DFT results

Ir2Si3 (iridium silicide) in No. 164 was studied in HSEsol, where its cell volume V (5 atoms) equals 70.67 Å³.
Sr3Ag6Cd5 intermetallic in No. 71 was studied in r2SCAN meta-GGA, where its cell volume V (28 atoms) equals 675.1 Å³.
Within r2SCAN meta-GGA, TaCrN (tantalum chromium nitride) in No. 157 is found to have a cell volume V (Z = 3) of 103.1 Å³.
WMoO6 (tungsten molybdenum oxide) in No. 99 was studied in GGA-PBEsol, where its cell volume V equals 111.4 Å³ and its number of formula units Z equals 1.
Within OFR2, LiAg3 intermetallic in No. 221 is found to have a cell volume V (4 atoms) of 64.14 Å³ and a volume per atom of 16.03 Å³.
Within r²SCAN+D3(BJ), Nb2Sn3S10 in C2/m is found to have a cell volume V of 673.5 Å³ and a number of formula units Z of 2.
Ti6PbC5 (titanium lead carbide) in No. 194 was studied in r2SCAN meta-GGA, where its cell volume V equals 285.1 Å³ and its number of formula units Z equals 2.
ordered InP0.25As0.75 in No. 121 was studied in r2SCAN meta-GGA, where its cell volume V equals 444.5 Å³ and its number of atoms in the cell equals 16.